Compound & Space group & System & Method & Remark & Result \\
\hline
Ag2ZnGeSe4 & I-4 & Se monovacancy (VSe) & DD-RSH-CAM & further charges may be stable & E(0/+2) - E_VBM 0.63 eV; E_CBM - E(0/+2) 1.04 eV \\
MgGeN2 & I-42d & Mg antisite on the Ge site (MgGe) & r²SCAN with HSE06 band edges & further charges may be stable & E(−2/−1) - E_VBM 1.83 eV; E_CBM - E(−2/−1) 2.13 eV \\